r2SCAN run on Mg8Rh2Ir [C2/m] finished: volume = 17.1 A^3/atom
r²SCAN+rVV10 run on SrCaZnSb2 [Cmc2_1], 121Sb Mössbauer spectrum finished: site-averaged isomer shift δIS (rel. to InSb) = 1.24 mm/s
r2SCAN run on ZnAm6Si2S14 [P3] finished: formation energy = -1.58 eV/atom
HSE06 run on TlAc(PO4)2 [R-3] finished: theoretical minimum direct energy gap = 4.67 eV, theoretical SOC-corrected band gap = 4.52 eV, theoretical smallest direct gap including spin–orbit coupling (SOC) = 4.61 eV
HSE03+SOC run on Na2HgBr2I2 [P1] finished: volume = 41.8 A^3/atom
HSE06+BSE run on reidite-type HfSiO4, +1.2% biaxial strain in the (110) plane finished: binding energy of the lowest zero-momentum exciton = 0.879 eV, lowest optically allowed excitonic transition energy = 5.914 eV, refractive index at λ = 589 nm from the Bethe–Salpeter equation = 2.055
r²SCAN+rVV10 run on CsCuThTe3 [Cmcm], (010) surface finished: surface ionization energy = 2.63 eV
r²SCAN-L run on Hf2SnS4Se2 [Cm] (remark: doubtful: it includes the strain energy of another functional's geometry) finished: formation energy = -1.25 eV/atom